DFT-r2SCAN predicts that VRh₂Pt [P4/mmm, #123] has an energy above hull (E_hull) of 0.0 meV/atom, an E_coh of 5.78 eV per atom, a DOS at EF of 0.82 per eV per atom, a band-structure Sommerfeld coefficient γ_band of 7.72 mJ/(mol K²), a theoretical density of 13.54 g cm⁻³ and a formation energy per atom including spin-orbit coupling of -0.471 eV per atom.
DFT-r2SCAN predicts that β-PaH₃ [Pm3̄n, #223] has an energy above hull (E_hull) of 0.0 meV/atom, an E_coh of 3.76 eV per atom, a DOS at EF of 0.78 per eV per atom, a band-structure Sommerfeld coefficient γ_band of 7.32 mJ/(mol K²), a theoretical density of 10.29 g cm⁻³ and a formation energy per atom including spin-orbit coupling of -0.416 eV per atom. As measured, PaH3 (α, Pm-3n) has a density of 10.87 g/cm³.
PBEsol+DMFT gives a 2D sheet of HfMoSn₂Se₈ [C2/m, #12] (2 layers) (remark: not the ground state) a Sommerfeld parameter γ of 34.13 mJ/(mol K²).
DFT-r2SCAN gives NASICON-type TlZr₂(PO₄)₃ a constant-volume heat capacity (Cv, 50 K) of 68 J/(mol K), a constant-volume heat capacity (Cv, 100 K) of 142 J/(mol K), a constant-volume heat capacity (Cv, 200 K) of 241 J/(mol K), a constant-volume heat capacity (Cv, 298 K) of 301 J/(mol K), a constant-volume heat capacity (Cv, 600 K) of 391 J/(mol K) and a constant-volume heat capacity (Cv, 1000 K) of 425 J/(mol K).
DFT-r2SCAN gives V₅Rh₆Si [Immm, #71] an energy above hull (E_hull) of 0.0 meV/atom, an E_coh of 5.62 eV per atom, a DOS at EF of 0.36 per eV per atom, a band-structure Sommerfeld coefficient γ_band of 10.2 mJ/(mol K²) and a theoretical density of 9.30 g cm⁻³.
DFT-r2SCAN gives SrLu2O4 [Fd-3m] a constant-volume heat capacity (Cv, 50 K) of 30.1 J/(mol K), a constant-volume heat capacity (Cv, 100 K) of 68.6 J/(mol K), a constant-volume heat capacity (Cv, 200 K) of 121.1 J/(mol K), a constant-volume heat capacity (Cv, 298 K) of 144.9 J/(mol K), a constant-volume heat capacity (Cv, 600 K) of 165.9 J/(mol K) and a constant-volume heat capacity (Cv, 1000 K) of 171.5 J/(mol K).
PBEsol+DMFT predicts that Y₅Mo₂S₁₂ [C2/m, #12] has a Sommerfeld parameter γ of 26.32 mJ/(mol K²).
DFT-r2SCAN predicts that ZrInAl [I4₁/amd, #141] has an energy above hull (E_hull) of 37 meV/atom, an E_coh of 4.36 eV per atom, a DOS at EF of 0.26 per eV per atom, a band-structure Sommerfeld coefficient γ_band of 1.83 mJ/(mol K²) and a theoretical density of 6.47 g cm⁻³.
PET-OMAD-S (machine-learned potential) gives Pd₂Al₃Sn [Pn3̄m, #224] a direction-averaged CLTE at 300 K of 8.138 10⁻⁶/K, a Grüneisen γ(300 K) of 1.207, a Cp (300 K) of 140.46 J/(mol K) and an entropy at 298.15 K of 185.70 J/(mol K).
DFT-r2SCAN predicts that Au₆In₂Sb [P3̄m1, #164] has an energy above hull (E_hull) of 51 meV/atom, an E_coh of 3.18 eV per atom, a DOS at EF of 0.36 per eV per atom, a band-structure Sommerfeld coefficient γ_band of 7.74 mJ/(mol K²), a theoretical density of 13.53 g cm⁻³ and a formation energy per atom including spin-orbit coupling of -0.080 eV per atom.
DFT-r2SCAN predicts that MgNiGe [Pnma, #62] has an energy above hull (E_hull) of 0.0 meV/atom, an E_coh of 3.78 eV per atom, a DOS at EF of 0.39 per eV per atom, a band-structure Sommerfeld coefficient γ_band of 2.76 mJ/(mol K²) and a theoretical density of 5.76 g cm⁻³.
DFT-r2SCAN predicts that Rh₉PdPt₂ [P4/mmm, #123] has an energy above hull (E_hull) of 38 meV/atom, an E_coh of 5.35 eV per atom, a DOS at EF of 1.46 per eV per atom, a band-structure Sommerfeld coefficient γ_band of 41.4 mJ/(mol K²), a theoretical density of 13.99 g cm⁻³ and a formation energy per atom including spin-orbit coupling of 0.016 eV per atom.
DFT-r2SCAN gives NbV₂Ga₂ [C2/m, #12] an energy above hull (E_hull) of 100 meV/atom, an E_coh of 4.53 eV per atom, a DOS at EF of 0.48 per eV per atom, a band-structure Sommerfeld coefficient γ_band of 5.70 mJ/(mol K²) and a theoretical density of 7.46 g cm⁻³.
PBEsol+DMFT predicts that Ti₄NbCo₅ [P4/mmm, #123] (-1.6% biaxial strain in the (100) plane) has a Sommerfeld parameter γ of 42.65 mJ/(mol K²).
DFT-r2SCAN gives WTeO₆ [R3̄, #148] a constant-volume heat capacity (Cv, 50 K) of 15.2 J/(mol K), a constant-volume heat capacity (Cv, 100 K) of 52.0 J/(mol K), a constant-volume heat capacity (Cv, 200 K) of 111.2 J/(mol K), a constant-volume heat capacity (Cv, 298 K) of 144.0 J/(mol K), a constant-volume heat capacity (Cv, 600 K) of 180.8 J/(mol K) and a constant-volume heat capacity (Cv, 1000 K) of 192.0 J/(mol K).
r2SCAN, harmonic gives V₈O [P4₂/mnm, #136] a r2SCAN vibrational entropy at 298 K of 204.3 J/(mol K), a highest Γ-point phonon frequency without LO-TO splitting (r2SCAN) of 685 1/cm, a phonon ω_min (r2SCAN, negative if imaginary, else 0) of 0 1/cm, a lowest Γ-point optical phonon frequency (r2SCAN, negative if imaginary) of 115 1/cm, a first moment of the normalized r2SCAN phonon density of states of 265 1/cm and a zero-point energy EZP from r2SCAN phonons of 49.2 meV/atom.
PBEsol+DMFT gives CoAuIn₃ [P3m1, #156] (at 9 GPa) a Sommerfeld parameter γ of 4.285 mJ/(mol K²).
DFT-r2SCAN predicts that TiCo₂Ni [P4/mmm, #123] has an energy above hull (E_hull) of 20 meV/atom, an E_coh of 4.97 eV per atom, a DOS at EF of 0.53 per eV per atom, a band-structure Sommerfeld coefficient γ_band of 5.00 mJ/(mol K²) and a theoretical density of 8.06 g cm⁻³.
DFT-r2SCAN gives Cu₂AlS₃ [Cc, #9] an energy above hull (E_hull) of 3 meV/atom, an E_coh of 4.12 eV per atom, a DOS at EF of 0.56 per eV per atom, a band-structure Sommerfeld coefficient γ_band of 7.92 mJ/(mol K²) and a theoretical density of 3.83 g cm⁻³.
DFT-r2SCAN gives Mo₃Mn₃B₄ [Amm2, #38] an energy above hull (E_hull) of 25 meV/atom, an E_coh of 5.58 eV per atom, a DOS at EF of 0.31 per eV per atom, a band-structure Sommerfeld coefficient γ_band of 7.4 mJ/(mol K²) and a theoretical density of 8.02 g cm⁻³.
DFT-PBEsol predicts that half-Heusler LaPtBi [F4̄3m, #216] has a lowest ω_opt(Γ) (< 0 if imaginary) of 89.59 1/cm, a direction-averaged CLTE at 300 K of 11.47 10⁻⁶/K, a Grüneisen γ(300 K) of 2.033, a Cp (300 K) of 74.94 J/(mol K) and an entropy at 298.15 K of 139.56 J/(mol K).
PBEsol+DMFT predicts that Nb₂Fe(100) surface [I4/mmm, #139] (6.2 Å film) has a Sommerfeld parameter γ of 28.026 mJ/(mol K²).
PBEsol+DMFT predicts that NbO [Pm3̄m, #221] (+1% uniaxial strain along [111], other dimensions held) has a Sommerfeld parameter γ of 2.622 mJ/(mol K²). When unstrained NbO (ordered defect NaCl, Pm-3m) is measured, the Sommerfeld coefficient is 2.48 mJ/(mol K²).
DFT-r2SCAN predicts that ordered Hf₀.₅Ti₀.₅Si₂ [Amm2, #38] has an energy above hull (E_hull) of 11 meV/atom, an E_coh of 5.50 eV per atom, a DOS at EF of 0.19 per eV per atom, a band-structure Sommerfeld coefficient γ_band of 1.32 mJ/(mol K²), a theoretical density of 6.17 g cm⁻³ and a formation energy per atom including spin-orbit coupling of -0.547 eV per atom.